Task: estimate the DD-RSH-CAM result for the Be<sub>Mo</sub> defect in 2H-MoS<sub>2</sub> [P6<sub>3</sub>/mmc] (remark: further charges may be stable).
Answer: zero-phonon line energy E<sub>ZPL</sub> for capture of an electron by the defect with charge 0 1.07 eV, E<sub>rel</sub> (e⁻ capture at q = 0) 0.03 eV, emission maximum assuming radiative electron capture by a center of charge 0 1.04 eV and emission FWHM at room temperature for electron capture in charge state 0 0.09 eV

Q: What does r²SCAN+rVV10 with HSE06 band edges give for the V<sub>Na</sub> defect in antifluorite Na<sub>2</sub>Se [Fm-3m] (remark: further charges may be stable)?
A: The zero-phonon line energy E<sub>ZPL</sub> for capture of an electron by the defect with charge 0 is 1.91 eV, the E<sub>rel</sub> (e⁻ capture at q = 0) is 0.54 eV, the avg. phonon energy (e⁻ capture at q = 0) is 23 meV, the lower bound on the HR factor for electron capture at charge 0 is 23.2, the classical barrier height E<sub>b</sub> for radiationless electron capture at defect charge 0 is 0.86 eV and the emission maximum assuming radiative electron capture by a center of charge 0 is 1.37 eV.

Task: estimate the r²SCAN with HSE06 band edges result for C on O's site in alpha-AgGaO2 [R-3m] (remark: further charges may be stable).
Answer: zero-phonon line energy E<sub>ZPL</sub> for capture of an electron by the defect with charge +1 1.23 eV, E<sub>rel</sub> (e⁻ capture at q = +1) 0.21 eV, emission maximum assuming radiative electron capture by a center of charge +1 1.02 eV and emission FWHM at room temperature for electron capture in charge state +1 0.25 eV

Q: What does r²SCAN with HSE06 band edges give for the O<sub>F</sub> defect in rhombohedral SnZnF<sub>6</sub> [R-3]?
A: The zero-phonon line energy E<sub>ZPL</sub> for capture of a hole by the defect with charge -1 is 4.00 eV, the reorganisation energy λ for hole capture by a centre of charge -1 is 1.52 eV, the ⟨ħω⟩ (h⁺ capture, initial q = -1) is 50 meV, the Huang–Rhys factor S (lower bound, hole capture, q = -1) is 30.2 and the emission peak energy for radiative hole capture in charge state -1 is 2.48 eV.

Task: estimate the r²SCAN with HSE06 band edges result for the As<sub>i</sub> defect in trigonal Mg<sub>2</sub>CaAs<sub>2</sub> [P-3m1] (remark: further charges may be stable).
Answer: zero-phonon line energy E<sub>ZPL</sub> for capture of an electron by the defect with charge +1 1.09 eV, E<sub>rel</sub> (e⁻ capture at q = +1) 0.38 eV, avg. phonon energy (e⁻ capture at q = +1) 25 meV, lower bound on the HR factor for electron capture at charge +1 15.2, classical barrier height E<sub>b</sub> for radiationless electron capture at defect charge +1 0.33 eV and emission maximum assuming radiative electron capture by a center of charge +1 0.71 eV

Task: estimate the r²SCAN with HSE06 band edges result for Mg on Y's site in rhombohedral YOF [R-3m].
Answer: zero-phonon line energy E<sub>ZPL</sub> for capture of an electron by the defect with charge 0 5.40 eV, E<sub>rel</sub> (e⁻ capture at q = 0) 1.86 eV, avg. phonon energy (e⁻ capture at q = 0) 49 meV, lower bound on the HR factor for electron capture at charge 0 38.4, classical barrier height E<sub>b</sub> for radiationless electron capture at defect charge 0 1.68 eV and emission maximum assuming radiative electron capture by a center of charge 0 3.54 eV

Q: What does r²SCAN with HSE06 band edges give for Nb on Zr's site in ZnZrNb2O8 [P2]?
A: The zero-phonon line energy E<sub>ZPL</sub> for capture of a hole by the defect with charge 0 is 3.79 eV, the reorganisation energy λ for hole capture by a centre of charge 0 is 0.61 eV, the ⟨ħω⟩ (h⁺ capture, initial q = 0) is 87 meV, the Huang–Rhys factor S (lower bound, hole capture, q = 0) is 7.0, the classical hole capture barrier (q = 0) is 4.16 eV and the emission peak energy for radiative hole capture in charge state 0 is 3.18 eV.

Task: estimate the r²SCAN with HSE06 band edges result for the Al<sub>Sn</sub> defect in monoclinic SrSnP<sub>2</sub>O<sub>8</sub> [C2/c] (remark: further charges may be stable).
Answer: zero-phonon line energy E<sub>ZPL</sub> for capture of an electron by the defect with charge 0 4.01 eV, E<sub>rel</sub> (e⁻ capture at q = 0) 1.68 eV, avg. phonon energy (e⁻ capture at q = 0) 85 meV, lower bound on the HR factor for electron capture at charge 0 19.6, classical barrier height E<sub>b</sub> for radiationless electron capture at defect charge 0 0.81 eV and emission maximum assuming radiative electron capture by a center of charge 0 2.33 eV

Q: What does r²SCAN+rVV10 with HSE06 band edges give for the Cr<sub>Sn</sub> defect in triclinic SnI<sub>4</sub>O<sub>12</sub> [P-1]?
A: The zero-phonon line energy E<sub>ZPL</sub> for capture of an electron by the defect with charge 0 is 2.59 eV, the E<sub>rel</sub> (e⁻ capture at q = 0) is 0.77 eV, the avg. phonon energy (e⁻ capture at q = 0) is 82 meV, the lower bound on the HR factor for electron capture at charge 0 is 9.5, the classical barrier height E<sub>b</sub> for radiationless electron capture at defect charge 0 is 1.07 eV and the emission maximum assuming radiative electron capture by a center of charge 0 is 1.82 eV.

Q: What does DFT-HSE06 give for Al vacancy in wurtzite AlN [P63mc]?
A: The zero-phonon line energy E<sub>ZPL</sub> for capture of an electron by the defect with charge -2 is 2.80 eV, the E<sub>rel</sub> (e⁻ capture at q = -2) is 0.75 eV, the avg. phonon energy (e⁻ capture at q = -2) is 79 meV, the lower bound on the HR factor for electron capture at charge -2 is 9.6, the classical barrier height E<sub>b</sub> for radiationless electron capture at defect charge -2 is 1.39 eV and the emission maximum assuming radiative electron capture by a center of charge -2 is 2.04 eV.

Task: estimate the r²SCAN with HSE06 band edges result for the V<sub>O</sub> defect in orthorhombic Y<sub>2</sub>CaO<sub>4</sub> [Cmcm] (4c site (0, 0.47, 0.25)) (remark: further charges may be stable).
Answer: zero-phonon line energy E<sub>ZPL</sub> for capture of a hole by the defect with charge +1 3.01 eV, ⟨ħω⟩ (h⁺ capture, initial q = +1) 47 meV and emission peak energy for radiative hole capture in charge state +1 1.98 eV

Q: What does r²SCAN with HSE06 band edges give for interstitial As in Al5As3S3 [Pmm2]?
A: The zero-phonon line energy E<sub>ZPL</sub> for capture of a hole by the defect with charge 0 is 1.36 eV, the reorganisation energy λ for hole capture by a centre of charge 0 is 1.21 eV, the ⟨ħω⟩ (h⁺ capture, initial q = 0) is 17 meV, the Huang–Rhys factor S (lower bound, hole capture, q = 0) is 70.0 and the classical hole capture barrier (q = 0) is 0.00 eV.

Q: What does r²SCAN with HSE06 band edges give for the Si<sub>Ga</sub> defect in tetragonal GaAg<sub>2</sub>BS<sub>4</sub> [I-4]?
A: The zero-phonon line energy E<sub>ZPL</sub> for capture of a hole by the defect with charge -1 is 1.59 eV, the reorganisation energy λ for hole capture by a centre of charge -1 is 0.49 eV, the emission peak energy for radiative hole capture in charge state -1 is 1.10 eV and the emission linewidth at room temperature for hole capture by the -1 charge state is 0.39 eV.

Q: What does r²SCAN with HSE06 band edges give for the Ni<sub>Nb</sub> defect in monoclinic NbAlSr<sub>4</sub>O<sub>8</sub> [P2<sub>1</sub>/c]?
A: The zero-phonon line energy E<sub>ZPL</sub> for capture of a hole by the defect with charge -2 is 2.56 eV, the reorganisation energy λ for hole capture by a centre of charge -2 is 1.07 eV, the ⟨ħω⟩ (h⁺ capture, initial q = -2) is 57 meV, the Huang–Rhys factor S (lower bound, hole capture, q = -2) is 18.9, the classical hole capture barrier (q = -2) is 0.51 eV and the emission peak energy for radiative hole capture in charge state -2 is 1.49 eV.

Q: What does r²SCAN with HSE06 band edges give for the Si<sub>S</sub> defect in orthorhombic Cu<sub>2</sub>SiS<sub>3</sub> [Cmc2<sub>1</sub>] (site at 0 0.34 0.84, multiplicity 4, Wyckoff letter a) (remark: further charges may be stable)?
A: The zero-phonon line energy E<sub>ZPL</sub> for capture of an electron by the defect with charge 0 is 1.33 eV, the E<sub>rel</sub> (e⁻ capture at q = 0) is 0.12 eV, the emission maximum assuming radiative electron capture by a center of charge 0 is 1.22 eV and the emission FWHM at room temperature for electron capture in charge state 0 is 0.18 eV.

Task: estimate the r²SCAN with HSE06 band edges result for the V<sub>Mg</sub> defect in olivine Mg<sub>2</sub>SiO<sub>4</sub> (site at 0 0 0, multiplicity 4, Wyckoff letter a) (remark: further charges may be stable).
Answer: zero-phonon line energy E<sub>ZPL</sub> for capture of an electron by the defect with charge -1 3.85 eV, E<sub>rel</sub> (e⁻ capture at q = -1) 1.32 eV, avg. phonon energy (e⁻ capture at q = -1) 80 meV, lower bound on the HR factor for electron capture at charge -1 16.5, classical barrier height E<sub>b</sub> for radiationless electron capture at defect charge -1 1.20 eV and emission maximum assuming radiative electron capture by a center of charge -1 2.52 eV

Task: estimate the r²SCAN with HSE06 band edges result for the Li<sub>Mg</sub> defect in monoclinic MgNa<sub>4</sub>TeO<sub>6</sub> [C2] (remark: further charges may be stable).
Answer: zero-phonon line energy E<sub>ZPL</sub> for capture of an electron by the defect with charge 0 2.73 eV, E<sub>rel</sub> (e⁻ capture at q = 0) 1.38 eV, avg. phonon energy (e⁻ capture at q = 0) 56 meV, lower bound on the HR factor for electron capture at charge 0 24.5, classical barrier height E<sub>b</sub> for radiationless electron capture at defect charge 0 0.33 eV and emission maximum assuming radiative electron capture by a center of charge 0 1.35 eV

Task: estimate the r²SCAN+rVV10 with HSE06 band edges result for N on Se's site in Cs2CdSn3Se8 [P212121] (site 4a at 0.02 0.11 0.74) (remark: further charges may be stable).
Answer: zero-phonon line energy E<sub>ZPL</sub> for capture of an electron by the defect with charge 0 1.00 eV, E<sub>rel</sub> (e⁻ capture at q = 0) 0.50 eV, avg. phonon energy (e⁻ capture at q = 0) 25 meV, lower bound on the HR factor for electron capture at charge 0 19.8, classical barrier height E<sub>b</sub> for radiationless electron capture at defect charge 0 0.12 eV and emission maximum assuming radiative electron capture by a center of charge 0 0.50 eV

Q: What does r²SCAN with HSE06 band edges give for the N<sub>O</sub> defect in monoclinic BaMoO<sub>6</sub>Se [P2<sub>1</sub>/c] (crystallographic site 4e, x/a = 0.06, y/b = 0.02, z/c = 0.23) (remark: further charges may be stable)?
A: The zero-phonon line energy E<sub>ZPL</sub> for capture of an electron by the defect with charge 0 is 2.45 eV, the E<sub>rel</sub> (e⁻ capture at q = 0) is 1.08 eV, the avg. phonon energy (e⁻ capture at q = 0) is 57 meV, the lower bound on the HR factor for electron capture at charge 0 is 19.0, the classical barrier height E<sub>b</sub> for radiationless electron capture at defect charge 0 is 0.43 eV and the emission maximum assuming radiative electron capture by a center of charge 0 is 1.37 eV.

Q: What does DD-RSH-CAM give for the Li<sub>Ga</sub> defect in GaN?
A: The zero-phonon line energy E<sub>ZPL</sub> for capture of an electron by the defect with charge -1 is 1.94 eV, the E<sub>rel</sub> (e⁻ capture at q = -1) is 0.76 eV, the avg. phonon energy (e⁻ capture at q = -1) is 56 meV, the lower bound on the HR factor for electron capture at charge -1 is 13.6, the classical barrier height E<sub>b</sub> for radiationless electron capture at defect charge -1 is 0.45 eV and the emission maximum assuming radiative electron capture by a center of charge -1 is 1.17 eV.

Q: What does r²SCAN with HSE06 band edges give for interstitial N in InGa3N4 [Cm]?
A: The zero-phonon line energy E<sub>ZPL</sub> for capture of a hole by the defect with charge 0 is 1.74 eV, the reorganisation energy λ for hole capture by a centre of charge 0 is 0.75 eV, the ⟨ħω⟩ (h⁺ capture, initial q = 0) is 90 meV, the Huang–Rhys factor S (lower bound, hole capture, q = 0) is 8.4, the classical hole capture barrier (q = 0) is 0.33 eV and the emission peak energy for radiative hole capture in charge state 0 is 1.00 eV.

Task: estimate the r²SCAN with HSE06 band edges result for the Pt<sub>Zn</sub> defect in rhombohedral PtZnF<sub>6</sub> [R-3] (remark: further charges may be stable).
Answer: zero-phonon line energy E<sub>ZPL</sub> for capture of an electron by the defect with charge +1 2.28 eV, E<sub>rel</sub> (e⁻ capture at q = +1) 0.63 eV, avg. phonon energy (e⁻ capture at q = +1) 51 meV, lower bound on the HR factor for electron capture at charge +1 12.3, classical barrier height E<sub>b</sub> for radiationless electron capture at defect charge +1 1.08 eV and emission maximum assuming radiative electron capture by a center of charge +1 1.65 eV

Task: estimate the r²SCAN with HSE06 band edges result for F vacancy in YIrF6 [R-3].
Answer: zero-phonon line energy E<sub>ZPL</sub> for capture of a hole by the defect with charge -1 2.28 eV

Q: What does r²SCAN with HSE06 band edges give for the Hf<sub>i</sub> defect in orthorhombic HfBa<sub>3</sub>F<sub>10</sub> [Cmcm]?
A: The zero-phonon line energy E<sub>ZPL</sub> for capture of a hole by the defect with charge +2 is 5.20 eV, the reorganisation energy λ for hole capture by a centre of charge +2 is 1.90 eV, the emission peak energy for radiative hole capture in charge state +2 is 3.29 eV and the emission linewidth at room temperature for hole capture by the +2 charge state is 0.79 eV.